DFT results

Rb3TeF [#221] was studied in r2SCAN+rVV10, where its pressure derivative of the band gap equals 182 meV/GPa, its calculated bandgap volume deformation potential αV equals -4.10 eV, its calculated slope of the minimum direct gap vs. ln(V/V0) equals -4.10 eV and its incompressibility K equals 22.5 GPa. Cd on Zn's site in CdZnTe2 [Cm] (site 2a at 0.49 0 0.49, in the growth that favours it most) was studied in r2SCAN+rVV10 with HSE06 band edges, where its defect formation energy of the 0 charge state for EF at the valence band edge equals 0.03 eV.